PBEsol+DMFT gives tetragonal MnCu4Al5 (P4/mmm) (-2.25% biaxial strain parallel to (100), zero out-of-plane strain) a Sommerfeld parameter γ of 26.24 mJ/(mol K²). DFT-r2SCAN gives hexagonal Y4SnGeN2 (P-6m2) an E_hull of 144 meV per atom, a cohesive energy per atom of 5.44 eV per atom, a DOS at the Fermi level of 0.27 per eV per atom, an unenhanced Sommerfeld coefficient γ of 4.96 mJ/(mol K²), a crystallographic density Dx of 5.96 g cm⁻³ and a formation energy E_f calculated with spin–orbit coupling (SOC) of -1.294 eV per atom. DFT-r2SCAN gives trigonal Mg2CdO3 (P-3m1) a S_vib at 50 K of 4.2 J/(mol K), a S_vib at 100 K of 21.0 J/(mol K), a S_vib at 200 K of 68.4 J/(mol K), a S_vib at 298 K of 111.0 J/(mol K), a S_vib at 600 K of 204.0 J/(mol K) and a S_vib at 1000 K of 277.2 J/(mol K). DFT-r2SCAN gives tetragonal Ti4PdAl (P4/mmm) an E_hull of 28 meV per atom, a cohesive energy per atom of 4.78 eV per atom, a DOS at the Fermi level of 0.61 per eV per atom, an unenhanced Sommerfeld coefficient γ of 8.64 mJ/(mol K²) and a crystallographic density Dx of 5.54 g cm⁻³. PBEsol+DMFT gives HfVS2Se2 (P-3m1) (on the lattice of HfTaS2Se2) a Sommerfeld parameter γ of 24.954 mJ/(mol K²). DFT-r2SCAN gives triclinic Ge11Si18P3 (P1) an E_hull of 85 meV per atom, a cohesive energy per atom of 4.23 eV per atom, a DOS at the Fermi level of 0.21 per eV per atom, an unenhanced Sommerfeld coefficient γ of 15.7 mJ/(mol K²) and a crystallographic density Dx of 3.47 g cm⁻³. DFT-r2SCAN gives RhIn4 (P4/mmm) an E_hull of 64 meV per atom, a cohesive energy per atom of 3.26 eV per atom, a DOS at the Fermi level of 0.54 per eV per atom, an unenhanced Sommerfeld coefficient γ of 6.40 mJ/(mol K²) and a crystallographic density Dx of 7.70 g cm⁻³. r2SCAN, harmonic, at constant volume predicts that Sr4W3S7 (Fm-3m) has a harmonic heat capacity CV at 298 K (r2SCAN) of 323 J/(mol K). DFT-r2SCAN gives Ho2SiO4S (Pbcm) a S_vib at 50 K of 12.8 J/(mol K), a S_vib at 100 K of 44.8 J/(mol K), a S_vib at 200 K of 111.2 J/(mol K), a S_vib at 298 K of 164.8 J/(mol K), a S_vib at 600 K of 281.6 J/(mol K) and a S_vib at 1000 K of 377.6 J/(mol K). PET-OMAD-S (machine-learned potential) predicts that trigonal PdCuSb2 (P-3m1) has an entropy (298.15 K) of 165.80 J/(mol K). DFT-PBEsol predicts that cubic CoSnSi (F-43m) has an αV/3 (300 K) of 12.79 ppm/°C, a macroscopic Grüneisen parameter at 300 K of 2.057, an isobaric heat capacity at 300 K of 71.58 J/(mol K) and an entropy (298.15 K) of 91.20 J/(mol K). DFT-r2SCAN gives monoclinic Rh4Ir3Cu (C2/m) an E_hull of 13 meV per atom, a cohesive energy per atom of 5.89 eV per atom, a DOS at the Fermi level of 0.76 per eV per atom, an unenhanced Sommerfeld coefficient γ of 14.24 mJ/(mol K²), a crystallographic density Dx of 15.98 g cm⁻³ and a formation energy E_f calculated with spin–orbit coupling (SOC) of -0.018 eV per atom. PBEsol+DMFT gives hexagonal TiNi6Ge6 (P6/mmm) a Sommerfeld parameter γ of 31.46 mJ/(mol K²). DFT-r2SCAN predicts that orthorhombic CrCo6Ga5 (Cmmm) has an E_hull of 20 meV per atom, a cohesive energy per atom of 3.97 eV per atom, a DOS at the Fermi level of 0.41 per eV per atom, an unenhanced Sommerfeld coefficient γ of 11.5 mJ/(mol K²) and a crystallographic density Dx of 8.96 g cm⁻³. DFT-r2SCAN predicts that orthorhombic V4AuGa (Cmmm) has an E_hull of 116 meV per atom, a cohesive energy per atom of 4.28 eV per atom, a DOS at the Fermi level of 0.92 per eV per atom, an unenhanced Sommerfeld coefficient γ of 12.96 mJ/(mol K²), a crystallographic density Dx of 8.94 g cm⁻³ and a formation energy E_f calculated with spin–orbit coupling (SOC) of -0.137 eV per atom. r2SCAN+rVV10 predicts that Ba2BiS3 (Immm) has an E_hull of 73 meV per atom, a cohesive energy per atom of 4.41 eV per atom, a DOS at the Fermi level of 0.09 per eV per atom, an unenhanced Sommerfeld coefficient γ of 1.26 mJ/(mol K²), a crystallographic density Dx of 5.36 g cm⁻³ and a formation energy E_f calculated with spin–orbit coupling (SOC) of -1.673 eV per atom. DFT-r2SCAN gives YPd2Ga3 (P6/mmm) an E_hull of 7 meV per atom, a cohesive energy per atom of 4.26 eV per atom, a DOS at the Fermi level of 0.32 per eV per atom, an unenhanced Sommerfeld coefficient γ of 4.56 mJ/(mol K²) and a crystallographic density Dx of 8.19 g cm⁻³. r2SCAN+rVV10 gives melt-quenched amorphous Si–Y–Al–O (17.2 at.% Si, 11.3 at.% Y, 8 at.% Al and 63.4 at.% O) (remark: a learned potential made the glass) a vibrational entropy at 300 K of 1.94 k_B per atom and a zero-point energy (ZPE) of 88.9 meV per atom. PBEsol+DMFT gives tetragonal YHfNi2 (P4/mmm) a Sommerfeld parameter γ of 10.232 mJ/(mol K²). r2SCAN+rVV10 predicts that orthorhombic Ba2Cu2As3 (Cmcm) has an E_hull of 84 meV per atom, a cohesive energy per atom of 3.88 eV per atom, a DOS at the Fermi level of 0.23 per eV per atom, an unenhanced Sommerfeld coefficient γ of 3.85 mJ/(mol K²) and a crystallographic density Dx of 6.00 g cm⁻³. r2SCAN+rVV10 gives melt-quenched amorphous GeSbS (atomic ratio Ge:Sb:S = 38:19:43) (remark: a learned potential made the glass) a vibrational entropy at 300 K of 4.26 k_B per atom and a zero-point energy (ZPE) of 33.2 meV per atom. DFT-r2SCAN gives orthorhombic AgScTe2O8 (Cmmm) a S_vib at 50 K of 19 J/(mol K), a S_vib at 100 K of 65 J/(mol K), a S_vib at 200 K of 162 J/(mol K), a S_vib at 298 K of 245 J/(mol K), a S_vib at 600 K of 426 J/(mol K) and a S_vib at 1000 K of 572 J/(mol K). DFT-r2SCAN predicts that orthorhombic V6MoAl (Amm2) has an E_hull of 49 meV per atom, a cohesive energy per atom of 4.79 eV per atom, a DOS at the Fermi level of 1.16 per eV per atom, an unenhanced Sommerfeld coefficient γ of 21.92 mJ/(mol K²) and a crystallographic density Dx of 6.49 g cm⁻³. DFT-r2SCAN predicts that orthorhombic Cu5As2 (Ibam) has an E_hull of 52 meV per atom, a cohesive energy per atom of 3.55 eV per atom, a DOS at the Fermi level of 0.30 per eV per atom, an unenhanced Sommerfeld coefficient γ of 5.04 mJ/(mol K²) and a crystallographic density Dx of 8.26 g cm⁻³. In the lab, Cu5As2 (koutekite, hexagonal, P63/mmc) shows a density of 8.48 g/cm³ (measured specific gravity).